crystal	space group	system	theory	remark	result
triclinic NaCaB₅O₆(OH)₆·5H₂O	P-1	-	r2SCAN+rVV10	-	Bader volume averaged over Na sites 8.2 Å3; Bader volume averaged over Ca sites 11.6 Å3; Bader volume averaged over H sites 1.8 Å3; Bader volume averaged over B sites 1.3 Å3; Bader volume averaged over O sites 16.0 Å3
cubic ZnV₄S₈	F-43m	-	r2SCAN meta-GGA	-	effective density of states for holes at T = 300 K 1e+21 per cm³; splitting between the top valence band and the next same-spin band 0.00 eV; energy offset to the valence-band maximum of the other spin channel 0.05 eV
hexagonal Y₃Mg₃CuAuGa	P-6	-	r2SCAN meta-GGA	-	nearest-neighbour Mg–Cu distance 2.71 Å; nearest-neighbour Mg–Ga distance 2.94 Å; nearest-neighbour Mg–Au distance 2.96 Å; nearest-neighbour Y–Au distance 3.01 Å
cubic HfV₃	Fm-3m	-	DFT (PBEsol)	-	density of states N(E) averaged over approximately E_F ± 0.2 eV 1.762 states/eV per atom; average v_F 3.466 10⁵ m/s; unscreened plasma energy averaged over polarisation directions 6.575 eV; direction-averaged ρλ 4.624 10⁻¹⁶ Ω m²
tetragonal Au₃AgIn₃Sb₂	I-4m2	(110) biaxial strain, ε = -2%	r2SCAN+SOC	-	density of states N(E) averaged over approximately E_F ± 0.2 eV 0.284 states/eV per atom
amorphous Si38Te37Se25	-	-	r2SCAN meta-GGA	a learned potential made the glass	static dielectric constant ε_0 7.936
hexagonal BaPd₂Cu₃	P6/mmm	-	PET-OMat-S (machine-learned potential)	-	G_H 35.12 GPa; VRH-averaged elastic modulus E 92.39 GPa; c11 113.0 GPa; c12 56.77 GPa; c13 66.21 GPa; c33 161.1 GPa
monoclinic K₃MnCl₆	P2₁/c	-	r2SCAN+U+rVV10	-	electron effective mass m_e* at 6° from the (001) normal 8.6 m_e; conduction-band effective mass along b 20 m_e; electron effective mass along a direction 6° from [100] 24 m_e